{"formula": "Hf2NbC2N", "sg": "I4mm", "case": "on the lattice of Hf2ZrC2N", "xc": "DFT-LDA", "density of states N(E) averaged over approximately EF ± 0.2 eV [states/eV per atom]": 0.309}